According to derived from displacements and Berry phases for the dielectric response (r²SCAN+U), tetragonal Ba2CoSi2O7 has a mean wavenumber of the polar vibrational modes of 166 1/cm.